Simulation summary

compound & space group & functional & result \\
\hline
Al$_4$SiO$_8$ & C2/m, monoclinic & DFT (r2SCAN) & unit-cell volume (26 atoms) 247.1 Å³ \\
AlHg$_2$CuSeS$_3$ & Cm, monoclinic & DFT (r2SCAN) & unit-cell volume (Z = 2) 363.3 Å³; volume per atom 22.71 Å³ \\